Computed values

Zr2TiSi6 in Cmcm by PBE → magnetization M 0.00 Bohr magnetons per atom